Computed values

Compound  Space group  System  Theory  Remark  Result
ruarsite (RuAsS)  P21/c  -  r2SCAN+rVV10  -  crystal elongation from the Wulff construction 1.03; equilibrium morphology flatness 1.27; percentage area of the main crystallographic form in the equilibrium habit 32 %; average surface energy of the equilibrium crystal shape 1.53 J/m²; formation energy of a 5-nanometer particle -0.417 eV atom⁻¹; ECS sphericity 0.90
monolayer antimonene contacted by RuAl (110)  -  -  r2SCAN+rVV10  the sheet didn't stay whole  ideal work of separation (unrelaxed) 2.49 J/m²; interfacial spacing 2.37 Å; WF of the contact 4.88 eV; vacuum level shift on adding the 2D layer -0.549 eV
Rb2Se3 (110) on top of InSe (0001) [P6_3/mmc]  -  -  r2SCAN+rVV10 with HSE06 band edges  -  valence band lineup (Rb2Se3 measured from InSe) 0.82 eV; conduction band lineup (Rb2Se3 measured from InSe) 1.24 eV
Ni2Ga2Al  P-3m1  (11-20) surface, 4.0 Å film  LDA  doubtful: it includes the strain energy of another functional's geometry  E_surf 1.73 J/m²
IrVB3  Cmcm  -  r²SCAN  -  D(E_F) 0.31 per eV per atom
Ba4O3  R-3m  -  r²SCAN  -  line resistivity at 8 nm linewidth and 300 K (square cross-section, r2SCAN with any spin-orbit coupling correction) 87.7 μΩ·cm; Drude scattering time τ at 300 K 10.4 fs; phonon contribution to the resistivity at 77 K from Ziman's formula with the r2SCAN functional and any spin-orbit coupling (SOC) correction 14.65 μΩ·cm; r2SCAN plasma frequency 2.38 eV; phonon-limited TCR at 300 K (r2SCAN, including any SOC correction) 0.359 % per K; resistivity anisotropy ρ_max/ρ_min (r2SCAN, with any spin-orbit correction) 3.23
ThS3  Cmcm  -  r2SCAN+rVV10 shifted to the HSE06 gap  -  static refractive index n(0) 2.39; electronic contribution to the dielectric constant 5.72; refractive index at 589 nm 2.51; birefringence in the long-wavelength limit 0.224; optical anisotropy Δn (589 nm) 0.249; direct-transition absorption onset at α = 1 × 10⁴ cm⁻¹ 3.23 eV
Ga2Cu2Se3S  C2  missing S atom (V_S)  DD-RSH-CAM  -  E(−2/−1) - E_VBM 1.76 eV; E_CBM - E(−2/−1) 0.32 eV